Simulation summary

r²SCAN gives TiMnP (space group P-62m) a ρ$_{calc}$ of 5.76 g/cm3, an E$_{compound}$ − E$_{competing}$ phases of 31 meV/atom, a cohesive energy per atom of 4.79 eV/atom and a DOS(E$_{F}$) of 0.44 per eV per atom. r2SCAN+U+rVV10 predicts that MnWO4(SeO3) (space group R-3m) has a ρ$_{calc}$ of 5.54 g/cm3 and an E$_{compound}$ − E$_{competing}$ phases of 84 meV/atom. r2SCAN+rVV10 gives VO(PO4) (space group P4/n) a ρ$_{calc}$ of 3.51 g/cm3, an E$_{compound}$ − E$_{competing}$ phases of -80 meV/atom and a cohesive energy per atom of 5.72 eV/atom. r²SCAN gives Zn$_{24}$PaV$_{15}$O$_{64}$ (space group Cm) a ρ$_{calc}$ of 5.10 g/cm3, an E$_{compound}$ − E$_{competing}$ phases of 19 meV/atom and a cohesive energy per atom of 5.00 eV/atom. In the lab, FeSi2 (P4/mmm) shows a density of 5.05 g/cm³ (ferdisilicite, tetragonal, X-ray density). r²SCAN predicts that α-FeSi$_{2}$ has a ρ$_{calc}$ of 5.06 g/cm3, an E$_{compound}$ − E$_{competing}$ phases of 71 meV/atom, a cohesive energy per atom of 4.88 eV/atom and a DOS(E$_{F}$) of 0.30 per eV per atom. r²SCAN predicts that CoZn$_{3}$ (space group I4/mmm) has a ρ$_{calc}$ of 8.33 g/cm3, an E$_{compound}$ − E$_{competing}$ phases of 34 meV/atom, a cohesive energy per atom of 2.32 eV/atom and a DOS(E$_{F}$) of 0.13 per eV per atom. r²SCAN gives Cu3Zr4N4S4 (space group R-3m) a ρ$_{calc}$ of 5.51 g/cm3, an E$_{compound}$ − E$_{competing}$ phases of 56 meV/atom, a cohesive energy per atom of 5.72 eV/atom and a DOS(E$_{F}$) of 0.37 per eV per atom. r2SCAN+rVV10 gives amorphous La35Al33Hf32 oxide (remark: a learned potential made the glass) a density d of 6.49 g/cm3. r²SCAN predicts that BaCu4Sb2 (space group Cmmm) has a ρ$_{calc}$ of 7.087 g/cm3, a nearest-neighbor distance averaged over all atoms of 2.698 Å, a unit cell dimension a of 4.305 Å, a b-axis length of 15.93 Å, a lattice parameter c of 4.338 Å and an avg. NN distance at the Sb site (4 neighbors) of 2.592 Å. r²SCAN gives Sr24TaV15O64 (space group R3m) a ρ$_{calc}$ of 4.59 g/cm3, an E$_{compound}$ − E$_{competing}$ phases of 8 meV/atom and a cohesive energy per atom of 6.04 eV/atom. r²SCAN predicts that ordered Cd$_{0.2}$Zn$_{0.8}$Te$_{0.8}$S$_{0.2}$ (space group I-4) has a ρ$_{calc}$ of 5.51 g/cm3, an E$_{compound}$ − E$_{competing}$ phases of 37 meV/atom and a cohesive energy per atom of 2.51 eV/atom. r2SCAN+rVV10 predicts that ordered TiSe$_{1.25}$Te$_{0.75}$ (space group P3m1) has a ρ$_{calc}$ of 5.512 g/cm3, a nearest-neighbor distance averaged over all atoms of 2.643 Å, a unit cell dimension a of 3.583 Å, a lattice parameter c of 26.26 Å and an avg. NN distance at the Ti site (6 neighbors) of 2.654 Å. r²SCAN gives PdGeF$_{6}$ (space group R-3) a ρ$_{calc}$ of 4.87 g/cm3, an E$_{compound}$ − E$_{competing}$ phases of -86 meV/atom and a cohesive energy per atom of 3.85 eV/atom. r²SCAN predicts that Sc$_{2}$RuIn (space group Fm-3m) has a ρ$_{calc}$ of 6.68 g/cm3, an E$_{compound}$ − E$_{competing}$ phases of 142 meV/atom, a cohesive energy per atom of 4.70 eV/atom and a DOS(E$_{F}$) of 0.53 per eV per atom. r2SCAN+rVV10 gives amorphous Ta$_{2}$O$_{5}$-TiO$_{2}$-SrO (molar ratio 52.7:29:18.3) (remark: a learned potential made the glass) a volumetric mass density of 6.703 g/cm3, an elastic modulus of 88.069 GPa, an average number of nearest neighbors per cation of 5.869, a mean bond distance of 2.046 Å and an energy of formation ΔE$_{f}$ of -3.128 eV/atom. r²SCAN gives Sc$_{2}$V$_{2}$C$_{3}$ (space group C2/m) a ρ$_{calc}$ of 4.38 g/cm3, an E$_{compound}$ − E$_{competing}$ phases of 29 meV/atom, a cohesive energy per atom of 6.38 eV/atom and a DOS(E$_{F}$) of 0.43 per eV per atom.